First-principles data

Q: What does PET-MAD-S 1.6 (machine-learned potential) give for LiScS2 in R-3m?
A: The unit cell volume (hexagonal axes) is 215.1 Å³, the number of formula units Z is 3 and the volume per atom is 17.92 Å³.

Q: What does r2SCAN+rVV10 give for PTe in Cmcm, #63?
A: The cell volume V (8 atoms) is 196.9 Å³.

Q: What does DFT-PBE give for ordered LiTa0.5Nb0.5O3 in R3, #146?
A: The unit cell volume (hexagonal axes) is 325.2 Å³ and the number of atoms in the cell is 30.

Task: estimate the hybrid DFT (HSE06) result for Cs2H2FI3 in Fmm2, #42.
Answer: unit cell volume (Z = 4) 1314 Å³ and volume per atom 41.06 Å³

Task: estimate the DFT (r2SCAN) result for LiAgSiS3 in C222_1, #20.
Answer: volume of the unit cell (24 atoms) 491.8 Å³ and volume per atom 20.49 Å³

Q: What does PET-OMAD-S (machine-learned potential) give for V3O in I-42m?
A: The unit-cell volume (32 atoms) is 354.4 Å³.

Task: estimate the rVV10 result for Rb3Ta2AsS11 in Cc, #9.
Answer: cell volume (68 atoms) 1784 Å³ and volume per atom 26.23 Å³

Q: What does r2SCAN+rVV10 give for Mg2ZnBN3 in P6_3/mmc, #194?
A: The cell volume V (Z = 2) is 167.6 Å³.

Task: estimate the DFT (r2SCAN) result for CoPd2NiSi4 in Pm, #6.
Answer: unit cell volume 212.0 Å³ and number of formula units Z 2

Q: What does DFT (LDA) give for AlBiSe in P2_1/m, #11?
A: The unit-cell volume (6 atoms) is 170.6 Å³ and the volume per atom is 28.43 Å³.

Task: estimate the DFT (LDA) result for AmNTe in P4/nmm, #129.
Answer: conventional cell volume (Z = 2) 109.2 Å³

Task: estimate the DFT-PBEsol result for RhPdIn2 in Pm-3m, #221.
Answer: unit cell volume (16 atoms) 267.0 Å³

Task: estimate the r2SCAN+U result for BaCaFe4O8 in P-31m, #162.
Answer: cell volume V 195.9 Å³ and number of formula units Z 1

Task: estimate the r2SCAN+D3(BJ)-ATM result for silver tantalate in C2/m, #12.
Answer: cell volume (40 atoms) 562.8 Å³

Task: estimate the optPBE-vdW result for Pt3S2O2Te2 in Cm, #8.
Answer: cell volume V 328.2 Å³ and number of atoms in the cell 18

Task: estimate the DFT (r2SCAN) result for Sn2GeSi2C in Cm, #8.
Answer: volume of the unit cell (Z = 2) 249.2 Å³

Task: estimate the HSEsol result for ZrAu2Al in P6_3/mmc, #194.
Answer: volume of the unit cell (Z = 2) 144.1 Å³

Q: What does BEEF-vdW give for MnPb3O8 in R-3m, #166 (remark: doubtful: it relaxed to a cell whose proportions differ from the given one's by over 8%)?
A: The cell volume (hexagonal axes, 36 atoms) is 533.9 Å³.

Q: What does PBE+U give for LuGd2Ru4Ge4 in Immm, #71?
A: The unit cell volume (22 atoms) is 401.9 Å³ and the volume per atom is 18.27 Å³.

Q: What does DFT-PBE give for Ta2ZrC3 in P-3m1, #164?
A: The unit cell volume (6 atoms) is 70.47 Å³.

Q: What does r2SCAN+rVV10 give for Mg3SnP2Se2 in P4/mmm?
A: The unit cell volume is 162.3 Å³ and the number of formula units Z is 1.

Task: estimate the DFT (r2SCAN) result for Cd5SeS4 in R3m.
Answer: unit cell volume (hexagonal axes) 781.5 Å³ and number of atoms in the cell 30

Q: What does DFT (r2SCAN) give for Be4Ti4N7 in P-3m1, #164?
A: The cell volume V is 126.6 Å³ and the number of atoms in the cell is 15.

Task: estimate the DFT (r2SCAN) result for CsAlH2 in Cmcm.
Answer: unit-cell volume 382.1 Å³ and number of formula units Z 4

Q: What does r2SCAN+U give for CrCmO3 in Pnma?
A: The conventional cell volume is 229.4 Å³ and the number of atoms in the cell is 20.

Q: What does PET-OMAD-S (machine-learned potential) give for zinc gallium selenide in P-42m, #111?
A: The unit-cell volume (7 atoms) is 163.8 Å³.

Q: What does DFT-PBEsol give for RbNaHg2Br6 in R-3?
A: The volume of the conventional unit cell (hexagonal axes, 30 atoms) is 1090 Å³.

Q: What does MACE-MPA-0 (machine-learned potential) give for sodium metasilicate in Cmc2_1, #36?
A: The cell volume V is 320.5 Å³, the number of formula units Z is 4 and the volume per atom is 13.36 Å³.

Q: What does MACE-MPA-0 (machine-learned potential) give for ZrVCSi in R3m?
A: The cell volume (hexagonal axes, 12 atoms) is 165.6 Å³ and the volume per atom is 13.80 Å³.

Task: estimate the hybrid DFT (HSE06) result for CoCrO(AsO4) in C2/c.
Answer: unit cell volume 369.9 Å³, number of formula units Z 4 and volume per atom 11.56 Å³

Task: estimate the DFT (r2SCAN) result for EuNi9In2 in P4/mbm, #127.
Answer: unit cell volume (Z = 2) 326.9 Å³ and volume per atom 13.62 Å³

Task: estimate the PET-MAD-S 1.6+D3(BJ) (machine-learned potential) result for Mo3S4Se2 in Cm.
Answer: volume of the conventional unit cell (18 atoms) 337.7 Å³ and volume per atom 18.76 Å³